DFT results

Sr2SiO4 [Pnma] was studied in r2SCAN, quasi-harmonic to first order, at constant pressure, with the electrons' part, if any, where its heat capacity at constant pressure at 300 K by r2SCAN equals 131.6 J/(mol K). Measurements on it find a heat capacity of 143.3 J/(mol K) (orthorhombic, 298 K).

tetragonal ScTiO [P4/nmm] was studied in PBEsol+DMFT, where its electronic heat capacity coefficient γ equals 5.928 mJ/(mol K²).

Within PBEsol+DMFT, orthorhombic ScFeC2 [Amm2] (+0.8% isotropic strain within the (001) plane) is found to have an electronic heat capacity coefficient γ of 13.780 mJ/(mol K²).

CoPd2Ni4 [R3m] was studied in PBEsol+DMFT, where its electronic heat capacity coefficient γ equals 145.32 mJ/(mol K²).

Within PBEsol+DMFT, TiTaFePt [F-43m] (on the lattice of TiTaFeCo) is found to have an electronic heat capacity coefficient γ of 29.432 mJ/(mol K²).

orthorhombic Ta13Nb3 [Amm2] was studied in r2SCAN meta-GGA, where its energy above hull equals 10 meV/atom, its cohesive energy equals 7.67 eV/atom, its states at Fermi level equals 1.28 per eV per atom, its unenhanced Sommerfeld coefficient equals 48.3 mJ/(mol K²), its density equals 15.15 g/cm³ and its formation energy with spin-orbit coupling equals -0.001 eV/atom.

A two-dimensional (2D) nanosheet of monoclinic HfTi2VSe8 [P2/m] (1 ML) was studied in PBEsol+DMFT, where its electronic heat capacity coefficient γ equals 72.71 mJ/(mol K²).

Within GGA-PBEsol, tetragonal PtAu3 [P4/mmm] is found to have a lowest optical phonon at the zone centre (negative if imaginary) of 61.89 cm⁻¹, a mean linear thermal expansion coefficient at 300 K of 12.30 10⁻⁶/K, a mean Grüneisen parameter at 300 K of 2.943, a heat capacity at constant pressure at 300 K of 102.04 J/(mol K) and an entropy at 298.15 K of 181.96 J/(mol K).